{"compound": "D8m Cr₅Si₃", "method": "optB86b-vdW", "cell volume [Å³]": 372.2, "number of formula units Z": 4}